First-principles data

Calculations on GaMn (Cmcm) with PBEsol (remark: another spin order may be lower) yield a magnetic moment of 2.46 μB/formula unit.

With r²SCAN, we obtain for V24Al7ScO72 (P-1) a total magnetic moment of 0.00 μB/formula unit.

With r²SCAN, we obtain for Sr2CuO2Br (R-3m) a net moment of 0.00 μB per formula unit.

Calculations on Cu2SnS3 (P1) with r2SCAN+rVV10 yield a net magnetic moment of 0.00 μB per formula unit.

Calculations on hexagonal La2O3 (P-3m1) with r2SCAN+U yield a magnetic moment per formula unit of 0.00 μB.

With HSEsol, we obtain for In23ZnBeAg7As16Se16 (P1) a net magnetic moment of 0.00 μB per formula unit.

Calculations on BiSrCs (P-62m) with r2SCAN+rVV10 yield a magnetic moment of 0.00 μB/formula unit.

With WC, we obtain for Pb3SnRu2O9 (P4/mmm) (remark: another spin order may be lower) a total spin moment per formula unit of 3.33 μB.

With PBEsol, we obtain for V3Mg2O8 (C2/m) (remark: other calculations of this phase find no net moment) a total magnetic moment per formula unit of 0.99 μB.

With r²SCAN, we obtain for NiCrNa2O4 (Imma) (remark: another spin order may be lower) a net magnetic moment of 4.0 μB/formula unit.

With PBE+U, we obtain for CrB2O4F (P3_2) (remark: another spin order may be lower) a total magnetic moment of 1.00 μB per formula unit.

Calculations on K2LiCu2Cl6 (C2/m) with r2SCAN+rVV10 yield a total magnetic moment of 1.00 μB/formula unit.

With r2SCANh, we obtain for GeAsTe (R-3m) a net magnetic moment of 0.00 μB/formula unit.

With PBE, we obtain for Si2O3I2 (P321) a magnetic moment per formula unit of 0.00 μB.

Calculations on Al2MoTi3 (P-3m1) with r²SCAN yield a net moment per formula unit of 0.00 μB.

With r²SCAN, we obtain for Co9Cu2Pd (Immm) (remark: another spin order may be lower) a net magnetic moment of 17.57 μB/formula unit.

Calculations on L10 FeNi (P4/mmm) with LDA (remark: not the ground state) yield a total spin moment of 0.00 μB/formula unit.

With rVV10, we obtain for NiPSe3 (nickel phosphorus triselenide) (C2/m) (remark: not the ground state) a magnetic moment of 1.70 μB/formula unit.

With r²SCAN, we obtain for NdB2C (P42/mbc) (remark: 4f moments left out) a magnetic moment of 0.00 μB/formula unit.

With PBEsol+SOC, we obtain for Ni10PdMn (C2/m) (remark: another spin order may be lower) a magnetic moment per formula unit of 9.79 μB.

Calculations on Co4Pd3Pt (Cm) with PBEsol (remark: another spin order may be lower) yield a total spin moment of 8.82 μB per formula unit.

With r²SCAN, we obtain for Sn5Ru8Ta3 (Cm) a total spin moment of 0.00 μB per formula unit.

With r²SCAN, we obtain for Cd2PI (Pna2_1) a net moment of 0.00 μB per formula unit.

With r²SCAN, we obtain for Mg2DyNd (P4/mmm) (remark: 4f moments left out) a net moment of 0.00 μB/formula unit.

With r2SCAN+rVV10, we obtain for GdLi3F6 (P2_1/m) (remark: the magnetic order is undecided) a net magnetic moment of 7.0 μB/formula unit.

Calculations on ZrMnPt2 (I-4m2) with vdW-DF-C09 yield a net moment of 3.57 μB per formula unit.

Calculations on Hf4NiTe3 (P4/nmm) with r2SCAN+rVV10 yield a magnetic moment of 0.00 μB/formula unit.

With r²SCAN, we obtain for BaNi2Pb (P4mm) (remark: the magnetic order is undecided) a magnetic moment per formula unit of 1.23 μB.

Calculations on CdAg2VS4 (I-4) with r²SCAN (remark: another spin order may be lower) yield a magnetic moment per formula unit of 1.00 μB.

With r²SCAN, we obtain for TaPd2 (Immm) a magnetic moment of 0.00 μB per formula unit.

With r²SCAN, we obtain for PbCuGd (P6_3/mmc) a net moment of 0.00 μB/formula unit.

Calculations on Co2CaSiAs (I4mm) with r²SCAN yield a magnetic moment per formula unit of 0.00 μB.